{"compound": "VSe4", "space_group": "C2/c", "method": "r²SCAN+rVV10", "single-crystal elastic constant C46 [GPa]": -3.0}
{"compound": "Ba3Mg2Sb4", "space_group": "C2/m", "method": "r²SCAN + SOC", "remark": "The undoped crystal's own electrons and holes change the coefficient by 10 μV/K or more up to 10²⁰ per cm³ at 300 K, up to 10²⁰ at 600 K and up to 10²⁰ at 900 K, and the second set's often at heavier doping and lower temperature too. Those values, of which some even have their sign reversed, hang on the overlap, and on giving electrons and holes the same relaxation time. r2SCAN can close a real gap. HSE06 gives these bands no gap", "σ/τ (no doping, third principal direction, T = 300 K) [×10¹⁸ per Ω m s]": 0.75, "σ/τ (no doping, third principal direction, T = 600 K) [×10¹⁸ per Ω m s]": 0.96, "σ/τ (no doping, third principal direction, T = 900 K) [×10¹⁸ per Ω m s]": 1.2}
{"compound": "FrAcO2", "space_group": "P63/mmc", "method": "r²SCAN + SOC", "energy separation of the spin-split valence bands [meV]": 0.00, "coefficient α of the SOC-induced valence-band spin splitting [eV Å]": 0.00, "spin-orbit-induced spin splitting in the conduction band [meV]": 0.00, "linear spin-splitting coefficient of the conduction band [eV Å]": 0.00}
{"compound": "benzene I (C6H6)", "method": "r²SCAN+rVV10", "nearest-neighbour C–H distance [Å]": 1.08}
{"compound": "Tl2Zr3OF12", "space_group": "R-3m", "method": "r2SCAN", "nearest-neighbour Zr–F distance [Å]": 2.00, "nearest-neighbour Zr–O distance [Å]": 2.07, "nearest-neighbour Tl–F distance [Å]": 2.72}
{"compound": "LiUGeO5", "space_group": "C2/c", "method": "r²SCAN+U", "net magnetic moment μ [μ_B/atom]": 0.00}
{"compound": "Co2PtTe4", "space_group": "Fd-3m", "method": "r2SCAN", "interband contribution to ε_2 at 0.5 eV": 42, "interband contribution to ε_2 at 0.75 eV": 38, "interband contribution to ε_2 at 1 eV": 22, "interband contribution to ε_2 at 1.25 eV": 20, "interband contribution to ε_2 at 1.5 eV": 18, "interband contribution to ε_2 at 2 eV": 19}
{"compound": "SrY2MnN4", "space_group": "Cmcm", "method": "r2SCAN", "single-crystal elastic constant C44 [GPa]": 52.7, "single-crystal elastic constant C55 [GPa]": 86.4, "single-crystal elastic constant C66 [GPa]": 66.2}
{"compound": "AlNSCl3", "space_group": "P21/c", "method": "r²SCAN+rVV10", "V_zz(Al) [×10²¹ V/m²]": 1.91, "aluminum electric field gradient (EFG) asymmetry parameter": 0.65, "Al quadrupolar coupling magnitude [MHz]": 6.75, "position of the highest-frequency peak in the aluminum NQR spectrum [MHz]": 1.89, "V_zz(N) [×10²¹ V/m²]": 5.44, "nitrogen electric field gradient (EFG) asymmetry parameter": 0.11}
{"compound": "Sc2InSn", "space_group": "P4/mmm", "method": "r2SCAN", "theoretical VBM–CBM gap [eV]": 0.00}
{"compound": "Rb4NaCr3Br12", "space_group": "Im-3m", "method": "r²SCAN+U+rVV10", "Drude plasma energy ħΩ_p [eV]": 1.22, "RMS Fermi velocity [×10⁵ m/s]": 4.52, "product of electrical resistivity ρ and carrier mean free path λ [×10⁻¹⁶ Ω m²]": 158, "spin polarization P of the electric current [%]": 100}
{"compound": "Hf2Mo3VC6", "space_group": "P3m1", "method": "r²SCAN+SOC", "volume [Å³/atom]": 10.7}